Computed values

r2SCAN run on RuTa₃Hf₂ (P6₃/mmc, No. 194) finished: E above hull = 8 meV per atom, cohesive energy E_c = 7.43 eV/atom, density of states at the Fermi energy = 0.39 per eV per atom, Sommerfeld parameter γ from the bare DOS at E_F = 5.52 mJ/(mol K²), mass density = 14.64 g/cm³, formation energy per atom including spin-orbit coupling = -0.290 eV/atom
r2SCAN run on Rh₅Cr₂Mo (I4/mmm, No. 139) finished: E above hull = 100 meV per atom, cohesive energy E_c = 5.08 eV/atom, density of states at the Fermi energy = 0.89 per eV per atom, Sommerfeld parameter γ from the bare DOS at E_F = 16.80 mJ/(mol K²), mass density = 10.76 g/cm³
r2SCAN run on GaIr₆Ru (P4/mmm, No. 123) finished: E above hull = 32 meV per atom, cohesive energy E_c = 6.60 eV/atom, density of states at the Fermi energy = 0.56 per eV per atom, Sommerfeld parameter γ from the bare DOS at E_F = 10.56 mJ/(mol K²), mass density = 19.48 g/cm³, formation energy per atom including spin-orbit coupling = -0.108 eV/atom
r2SCAN run on InIr₄La (F4̄3m, No. 216) finished: E above hull = 109 meV per atom, cohesive energy E_c = 6.16 eV/atom, density of states at the Fermi energy = 1.14 per eV per atom, Sommerfeld parameter γ from the bare DOS at E_F = 16.08 mJ/(mol K²), mass density = 15.57 g/cm³, formation energy per atom including spin-orbit coupling = -0.368 eV/atom
r2SCAN+rVV10 run on La₆SbSe₃S₂ (C2/m, No. 12) finished: E above hull = 31 meV per atom, cohesive energy E_c = 5.72 eV/atom, density of states at the Fermi energy = 0.53 per eV per atom, Sommerfeld parameter γ from the bare DOS at E_F = 15.1 mJ/(mol K²), mass density = 6.15 g/cm³, formation energy per atom including spin-orbit coupling = -2.187 eV/atom
r2SCAN run on Ir₂Sr₂O₇ (Fd3̄m, No. 227) finished: E above hull = 70 meV per atom, cohesive energy E_c = 5.13 eV/atom, density of states at the Fermi energy = 0.55 per eV per atom, Sommerfeld parameter γ from the bare DOS at E_F = 14.2 mJ/(mol K²), mass density = 7.86 g/cm³, formation energy per atom including spin-orbit coupling = -1.735 eV/atom
r2SCAN run on Pt₂Ca₄N (I4/mmm, No. 139) finished: E above hull = 109 meV per atom, cohesive energy E_c = 4.33 eV/atom, density of states at the Fermi energy = 0.46 per eV per atom, Sommerfeld parameter γ from the bare DOS at E_F = 7.49 mJ/(mol K²), mass density = 5.90 g/cm³, formation energy per atom including spin-orbit coupling = -0.784 eV/atom
r2SCAN run on PbY₃C (Pm3̄m, No. 221) finished: E above hull = 0.0 meV per atom, cohesive energy E_c = 5.28 eV/atom, density of states at the Fermi energy = 0.45 per eV per atom, Sommerfeld parameter γ from the bare DOS at E_F = 5.30 mJ/(mol K²), mass density = 6.82 g/cm³, formation energy per atom including spin-orbit coupling = -0.720 eV/atom
r2SCAN run on Ir₃RhHf₄ (I4/mmm, No. 139) finished: E above hull = 88 meV per atom, cohesive energy E_c = 7.48 eV/atom, density of states at the Fermi energy = 0.62 per eV per atom, Sommerfeld parameter γ from the bare DOS at E_F = 11.76 mJ/(mol K²), mass density = 16.52 g/cm³, formation energy per atom including spin-orbit coupling = -0.955 eV/atom
r2SCAN run on AgScLa (P4/nmm, No. 129) finished: E above hull = 11 meV per atom, cohesive energy E_c = 3.79 eV/atom, density of states at the Fermi energy = 0.94 per eV per atom, Sommerfeld parameter γ from the bare DOS at E_F = 6.60 mJ/(mol K²), mass density = 5.94 g/cm³
r2SCAN run on CaMg8 (I4/mmm) finished: E above hull = 41 meV per atom, cohesive energy E_c = 1.76 eV/atom, density of states at the Fermi energy = 0.47 per eV per atom, Sommerfeld parameter γ from the bare DOS at E_F = 9.90 mJ/(mol K²), mass density = 1.77 g/cm³
r2SCAN run on La3Mg3Ga8 (Immm) finished: E above hull = 24 meV per atom, cohesive energy E_c = 3.40 eV/atom, density of states at the Fermi energy = 0.38 per eV per atom, Sommerfeld parameter γ from the bare DOS at E_F = 12.5 mJ/(mol K²), mass density = 5.80 g/cm³
r2SCAN run on Al₃Ga₂La (C2/m, No. 12) finished: E above hull = 78 meV per atom, cohesive energy E_c = 3.78 eV/atom, density of states at the Fermi energy = 0.37 per eV per atom, Sommerfeld parameter γ from the bare DOS at E_F = 5.16 mJ/(mol K²), mass density = 4.96 g/cm³
r2SCAN run on Y₆GeSe₅ (C2/m, No. 12) finished: E above hull = 0.0 meV per atom, cohesive energy E_c = 5.37 eV/atom, density of states at the Fermi energy = 0.40 per eV per atom, Sommerfeld parameter γ from the bare DOS at E_F = 11.2 mJ/(mol K²), mass density = 5.70 g/cm³
r2SCAN+rVV10 run on ordered Ba₁.₅Ca₀.₅LaTe₃ (C2/m, No. 12) finished: E above hull = 33 meV per atom, cohesive energy E_c = 4.66 eV/atom, density of states at the Fermi energy = 0.40 per eV per atom, Sommerfeld parameter γ from the bare DOS at E_F = 5.58 mJ/(mol K²), mass density = 5.52 g/cm³, formation energy per atom including spin-orbit coupling = -1.953 eV/atom
r2SCAN run on antiperovskite InNd₃N (Pm3̄m, No. 221) finished: E above hull = 0.0 meV per atom, density of states at the Fermi energy = 0.36 per eV per atom, Sommerfeld parameter γ from the bare DOS at E_F = 4.20 mJ/(mol K²), mass density = 7.34 g/cm³
r2SCAN+rVV10 run on La4Bi2AsN2 (C2/m) finished: E above hull = 62 meV per atom, cohesive energy E_c = 5.23 eV/atom, density of states at the Fermi energy = 0.31 per eV per atom, Sommerfeld parameter γ from the bare DOS at E_F = 6.48 mJ/(mol K²), mass density = 6.48 g/cm³, formation energy per atom including spin-orbit coupling = -1.390 eV/atom
r2SCAN run on GdRuIrSi2 (I-4m2) finished: E above hull = 0.0 meV per atom, cohesive energy E_c = 6.44 eV/atom, density of states at the Fermi energy = 0.31 per eV per atom, Sommerfeld parameter γ from the bare DOS at E_F = 3.65 mJ/(mol K²), mass density = 10.12 g/cm³, formation energy per atom including spin-orbit coupling = -1.076 eV/atom
r2SCAN+U run on MnRhO4 (I41md) finished: E above hull = 22 meV per atom, density of states at the Fermi energy = 0.12 per eV per atom, Sommerfeld parameter γ from the bare DOS at E_F = 1.62 mJ/(mol K²), mass density = 6.23 g/cm³
r2SCAN run on Zn₂AuAgBa (Imm2, No. 44) finished: E above hull = 64 meV per atom, cohesive energy E_c = 2.60 eV/atom, density of states at the Fermi energy = 0.45 per eV per atom, Sommerfeld parameter γ from the bare DOS at E_F = 5.35 mJ/(mol K²), mass density = 8.28 g/cm³, formation energy per atom including spin-orbit coupling = -0.351 eV/atom
r2SCAN run on ScNi3Ge2 (P6/mmm) finished: E above hull = 99 meV per atom, cohesive energy E_c = 4.77 eV/atom, density of states at the Fermi energy = 0.57 per eV per atom, Sommerfeld parameter γ from the bare DOS at E_F = 8.04 mJ/(mol K²), mass density = 7.31 g/cm³
r2SCAN run on Mn₂Tl₂AsS₆ (C2/m, No. 12) finished: E above hull = 66 meV per atom, cohesive energy E_c = 3.39 eV/atom, density of states at the Fermi energy = 0.41 per eV per atom, Sommerfeld parameter γ from the bare DOS at E_F = 10.6 mJ/(mol K²), mass density = 5.32 g/cm³, formation energy per atom including spin-orbit coupling = -0.527 eV/atom
r2SCAN run on CuPd₉Sc₂ (P4/mmm, No. 123) finished: E above hull = 26 meV per atom, cohesive energy E_c = 4.66 eV/atom, density of states at the Fermi energy = 0.96 per eV per atom, Sommerfeld parameter γ from the bare DOS at E_F = 27.1 mJ/(mol K²), mass density = 10.12 g/cm³
r2SCAN run on Al₃PdSc₆ (P2₁/m, No. 11) finished: E above hull = 56 meV per atom, cohesive energy E_c = 4.36 eV/atom, density of states at the Fermi energy = 0.84 per eV per atom, Sommerfeld parameter γ from the bare DOS at E_F = 19.7 mJ/(mol K²), mass density = 3.77 g/cm³